crystal  space group  system  method  result
MgAlC  R-3m  -  r²SCAN+rVV10  second-order elastic constant C11 253 GPa; second-order elastic constant C12 81.1 GPa; second-order elastic constant C13 23.1 GPa; second-order elastic constant C33 181 GPa; second-order elastic constant C44 22.2 GPa; second-order elastic constant C14 22.0 GPa
Na7O2At3  I4/mmm  -  hybrid DFT (HSE06)  calculated electronic band gap 2.82 eV
GaK3H2F4  C2/m  -  DFT (PBEsol)  lowest zone-center optical phonon frequency (negative if imaginary) 46.77 cm⁻¹; ε∞ (isotropic average) 2.304; orientationally averaged refractive index in the long-wavelength limit 1.518
NaLa2TlTe4  P2/m  neutral La interstitial, 32-atom cell  hybrid DFT (HSE06)  calculated largest energy gap near the Fermi level 1.174 eV; calculated electronic gap between occupied and empty levels 0.000 eV